Calculated properties

According to DFT-LDA, In4P2AsSb [P3m1] has a wavenumber of the lowest-lying optical phonon at the Brillouin zone centre (negative if imaginary) of 30.35 1/cm.

At the r²SCAN level, V2CrGa2 [C2/m] shows an ω_p of 1.70 eV, a root-mean-square Fermi velocity of 1.94 ×10⁵ m/s, a product of resistivity and mean free path of 36.1 ×10⁻¹⁶ Ω m², a ħω_p,min of 1.42 eV, a ħω_p (max) of 1.93 eV and a resistivity–mean free path product along the best axis of 29.6 ×10⁻¹⁶ Ω m².

At the r²SCAN level, cubic Sc2TcBe [#225] shows a ΔH_f of -0.13 eV atom⁻¹.

According to r2SCAN+rVV10 with HSE06 band edges, N_S in hexagonal W2MoSe2S4 [#187] (Wyckoff position 2h (1/3, 2/3, 0.41), at the chemical potential limit that most favours the defect) has a defect formation energy of the 0 charge state for E_F at the valence band edge of 1.52 eV and a defect formation energy of the -1 charge state for E_F at the valence band edge of 1.86 eV.

At the r2SCAN+rVV10 level, amorphous Si84Al10Mg6 oxide (remark: a learned potential made the glass) shows a harmonic c_V at 100 K of 0.265 kJ/(kg K), a harmonic c_V at 150 K of 0.418 kJ/(kg K), a harmonic c_V at 200 K of 0.548 kJ/(kg K), a harmonic c_V at 250 K of 0.656 kJ/(kg K), a harmonic c_V at 300 K of 0.747 kJ/(kg K) and a harmonic c_V at 400 K of 0.885 kJ/(kg K).

At the r²SCAN level, hexagonal ZrCoC [#189] shows an ω_p of 1.94 eV, a root-mean-square Fermi velocity of 2.72 ×10⁵ m/s, a product of resistivity and mean free path of 38.5 ×10⁻¹⁶ Ω m², a ħω_p,min of 1.78 eV, a ħω_p (max) of 2.23 eV and a resistivity–mean free path product along the best axis of 31.6 ×10⁻¹⁶ Ω m².

At the r2SCAN with HSE06 band edges level, crystalline Ta deposited on a-HfO2, interfacial oxygen 2 nm⁻² (remark: a learned potential made the glass; doubtful) shows an E_F − E_v at the interface of 4.155 eV.

At the r²SCAN level, orthorhombic La3In4 [#63] shows a worst-axis resistivity scaling figure of merit ρ_0 × λ of 67.9 ×10⁻¹⁶ Ω m².

At the GGA-PBEsol level, MoOs3 [Pmmn] (on the lattice of CrOs3) shows a calculated energy band gap of 0.00 eV.

According to r2SCAN+rVV10, monoclinic C12H14N2O2S4 [#14] has an average Bader charge of C of 0.28 e, an average Bader charge of H of 0.03 e, an average Bader charge of O of -1.19 e, an average Bader charge of N of -1.28 e and an average Bader charge of S of 0.30 e.

At the r²SCAN level, monoclinic Nb3Mn8Zn [#8] shows an elastic modulus c44 of 73.8 GPa, an elastic modulus c55 of 67.4 GPa, an elastic modulus c66 of 88.4 GPa, an elastic modulus c15 of -4.2 GPa, an elastic modulus c25 of 7.4 GPa and an elastic modulus c35 of 7.0 GPa.

At the r2SCAN+rVV10 level, rhombohedral PdPt4Te8 [#166] shows a shortest Pt–Te bond length of 2.68 angstrom and a shortest Pd–Te bond length of 2.80 angstrom.